[PBE] tetragonal AgInS2 (space group I-42d, no. 122), in the AgInSe2 lattice: mean nearest-neighbor separation = 2.627 Å, avg. NN distance at the S site (4 neighbors) = 2.662 Å
[PBEsol] cubic ScCu (space group Pm-3m, no. 221), in the ScAu lattice: mean nearest-neighbor separation = 2.908 Å, avg. NN distance at the Cu site (8 neighbors) = 2.908 Å
[PBEsol] tetragonal HfZrMo2N4 (space group P4/mmm, no. 123), in the HfZrTi2N4 lattice: mean nearest-neighbor separation = 2.177 Å, avg. NN distance at the Mo site (6 neighbors) = 2.196 Å
[PBEsol] orthorhombic ScVB2 (space group Pmn2_1, no. 31), (100) facet, 6.1-Å-thick slab: mean nearest-neighbor separation = 1.995 Å, vertical distance between the film's topmost and bottommost nuclei = 5.085 Å, shortest interatomic distance = 1.705 Å
[PBE+D3(BJ)] trigonal Ta2Mo2S7Se (space group P3m1, no. 156), +1.5% biaxial strain in (0001), no Poisson relaxation: mean nearest-neighbor separation = 2.456 Å, shortest center-to-vertex distance in the Se coordination polyhedron = 2.539 Å, d_max from Se to its first coordination shell = 2.539 Å
[PBE] monoclinic Ru2PtNi (space group C2/m, no. 12), (010) facet, 8.1-Å-thick slab: mean nearest-neighbor separation = 2.540 Å, vertical distance between the film's topmost and bottommost nuclei = 6.644 Å, shortest interatomic distance = 2.502 Å
[r2SCAN] trigonal Ge3Si (space group P3m1, no. 156), -4.5% biaxial strain in (0001), no Poisson relaxation: mean nearest-neighbor separation = 2.343 Å, shortest center-to-vertex distance in the Ge coordination polyhedron = 2.330 Å, d_max from Ge to its first coordination shell = 2.419 Å
[PBE] orthorhombic WTaSi4 (space group Cmmm, no. 65), (100) facet, 6.9-Å-thick slab: mean nearest-neighbor separation = 2.581 Å, vertical distance between the film's topmost and bottommost nuclei = 4.806 Å, shortest interatomic distance = 2.502 Å